DFT results

Within DFT-r2SCAN, beta-cadmium oxalate is found to have a pressure coefficient of the band gap dE_g/dP of -25.4 meV/GPa, a theoretical hydrostatic deformation potential of the gap (dE_g/dlnV) of 1.06 eV, a theoretical direct-gap volume deformation potential a_V of 0.92 eV and a bulk modulus (K) of 41.7 GPa.

C12H12CoO6 (space group P21/c) was studied in r²SCAN+rVV10, where its pressure coefficient of the band gap dE_g/dP equals -109 meV/GPa, its theoretical hydrostatic deformation potential of the gap (dE_g/dlnV) equals 2.06 eV, its theoretical direct-gap volume deformation potential a_V equals 1.96 eV, its volume scaling exponent of the magnetic moment equals -0.01 and its bulk modulus (K) equals 18.8 GPa.

Within r²SCAN+U, SrMn₂CrF₈ (space group #65) is found to have a pressure coefficient of the band gap dE_g/dP of -58.0 meV/GPa, a theoretical hydrostatic deformation potential of the gap (dE_g/dlnV) of 4.16 eV, a theoretical direct-gap volume deformation potential a_V of 3.70 eV, a volume scaling exponent of the magnetic moment of 0.07 and a bulk modulus (K) of 71.7 GPa.

Within DFT-r2SCAN, NaSr3BiO6 (space group R-3c) is found to have a pressure coefficient of the band gap dE_g/dP of 49.6 meV/GPa, a theoretical hydrostatic deformation potential of the gap (dE_g/dlnV) of -4.30 eV, a theoretical direct-gap volume deformation potential a_V of -4.31 eV and a bulk modulus (K) of 86.7 GPa.

MnCrVO₄ (space group #74) was studied in r²SCAN+U, where its pressure coefficient of the band gap dE_g/dP equals -8.1 meV/GPa, its theoretical hydrostatic deformation potential of the gap (dE_g/dlnV) equals 1.47 eV, its theoretical direct-gap volume deformation potential a_V equals 0.98 eV, its volume scaling exponent of the magnetic moment equals 0.20 and its bulk modulus (K) equals 183 GPa.

CsBe₂(HPO₄)(PO₄) (space group #2) was studied in DFT-r2SCAN, where its pressure coefficient of the band gap dE_g/dP equals 114 meV/GPa, its theoretical hydrostatic deformation potential of the gap (dE_g/dlnV) equals -6.18 eV, its theoretical direct-gap volume deformation potential a_V equals -6.35 eV and its bulk modulus (K) equals 54.0 GPa.

Within DFT-r2SCAN, Ba₂CePaO₆ (space group #225) is found to have a pressure coefficient of the band gap dE_g/dP of -12.5 meV/GPa, a theoretical hydrostatic deformation potential of the gap (dE_g/dlnV) of 1.43 eV, a theoretical direct-gap volume deformation potential a_V of 1.37 eV, a volume scaling exponent of the magnetic moment of -0.07 and a bulk modulus (K) of 114 GPa.

RbNa₂Cu₃As₂ (space group #166) was studied in DFT-r2SCAN, where its pressure coefficient of the band gap dE_g/dP equals -70.6 meV/GPa, its theoretical hydrostatic deformation potential of the gap (dE_g/dlnV) equals 1.94 eV, its theoretical direct-gap volume deformation potential a_V equals 1.94 eV and its bulk modulus (K) equals 27.4 GPa.